Computed values

Mg₃O₆Te (R3), point defect F_O, site 9b at 0.05 0.37 0.28, in the growth that favours it most
functional: r²SCAN with HSE06 band edges
defect formation energy of the +1 charge state for EF at the valence band edge: -2.13 eV
defect formation energy of the 0 charge state for EF at the valence band edge: 1.71 eV
defect formation energy of the -1 charge state for EF at the valence band edge: 5.87 eV

ordered Rb₁.₅K₀.₅CeSe₃ (C2/m)
functional: r²SCAN+rVV10
me*: 46.00 m_0

BiNpRb₂Se₄ (P2/m)
functional: r²SCAN+rVV10
VB1–VB2 splitting in the spin channel of the VBM: 0.00 eV

CGaSc₃ (Pm3̄m), electron carriers
functional: HSE06 + spin-orbit coupling
thermopower at 600 K for a doping level of 1e+18 cm⁻³: -26 μV/K
thermopower at 600 K for a doping level of 1e+19 cm⁻³: -29 μV/K
thermopower at 600 K for a doping level of 1e+20 cm⁻³: -45 μV/K
thermopower at 600 K for a doping level of 1e+21 cm⁻³: -62 μV/K

LiTaO₃(112̄0)/Cu₃Au(111) interface
functional: r²SCAN+rVV10
interfacial separation: 1.67 Å

NaBr·2H₂O (P2₁/c), point defect Hᵢ
functional: r²SCAN+rVV10 with HSE06 band edges
(1+/1-) charge transition level above the VBM: 3.41 eV
(1+/1-) charge transition level below the CBM: 2.33 eV

AgBr₆CeLi (P3̄1c)
functional: r²SCAN+rVV10
E_above_hull: 10 meV atom⁻¹
energy of cohesion: 3.46 eV atom⁻¹
calculated density: 4.72 g/cm3

Nd4MnOSe6 (P63mc)
functional: r2SCAN meta-GGA
magnitude of CQ(O): 0.640 MHz
highest O NQR frequency: 0.192 MHz

P₇Pt₉Sr₅ (P6̄), (123̄1) surface, another cut
functional: r²SCAN+rVV10
surface energy per unit area: 1.04 J/m^2

SSe (C2)
functional: r²SCAN+rVV10 and r²SCAN
remark: signs depend on the cell's orientation
piezo coefficient d34: -9.2 pC/N
piezo coefficient d36: -29.0 pC/N

AsNaZn (P4/nmm)
functional: HSE06 hybrid DFT
computed energy gap: 1.22 eV

SrAu2Al2 (P4/nmm)
functional: PBEsol + spin-orbit coupling
temperature coefficient of resistivity at 300 K: 0.35 % per K
electrical resistivity at 77 K: 6.1 μΩ·cm
electrical resistivity ρ at 300 K of a 8 nm wire oriented along the most favourable of the three axes: 35 μΩ·cm
current-weighted average electron MFP ⟨ℓ⟩ at 300 K: 5.1 nm
Drude relaxation time at 300 K: 8.0 fs
κel at 300 K from the Wiedemann–Franz relation: 24 W/(m·K)

AlAuSn (C2/m)
functional: r2SCAN meta-GGA
reflectance at 450 nm: 73 %
reflectance at 550 nm: 75 %
reflectance at 633 nm: 73 %
reflectance at 650 nm: 73 %

α-Cu3V2O8 (P-1), at 300 K
functional: r2SCAN meta-GGA
median vg of heat-carrying phonons along the direction of lowest κ: 1.1 km s⁻¹
median relaxation time of heat-carrying phonons along the lowest-κ direction: 3.5 ps

In₂Si₃TeTiZr (Cmcm)
functional: r²SCAN+rVV10
modulus of elasticity in shear: 43 GPa
Young's modulus: 105 GPa

CsF₆MoSn (Imma)
functional: r²SCAN+U
magnetization M: 0.00 μ_B/atom